Calculated properties

Formula; Symmetry; Functional; Remark; Result
ordered Ta₁.₅Nb₁.₅W; #44; PBEsol; -; cell volume (16 atoms) 272.1 Å³
YPd₂Ga; #225; MS2; -; volume of the conventional unit cell (16 atoms) 280.9 Å³
Th₄C₃Sb; #166; r2SCAN; -; "cell volume (hexagonal axes) 533.3 Å³; number of formula units Z 3; volume per atom 22.22 Å³"
MgPd2In; Fm-3m; LDA; -; "volume of the unit cell 252.7 Å³; number of atoms in the cell 16; volume per atom 15.80 Å³"
MnFeSi₈; #65; r2SCAN; doubtful; "cell volume 287.6 Å³; number of atoms in the cell 20; volume per atom 14.38 Å³"
trigonal Se; #152; MACE-MPA-0+D3(BJ) (machine-learned potential); -; "unit cell volume 86.14 Å³; number of atoms in the cell 3; volume per atom 28.71 Å³"
TlGaSeTe; #5; PBE; -; "volume of the conventional unit cell 500.1 Å³; number of atoms in the cell 16; volume per atom 31.25 Å³"
HfTiNbSe₆; #146; rev-vdW-DF2; -; "unit cell volume (hexagonal axes) 618.5 Å³; number of formula units Z 3"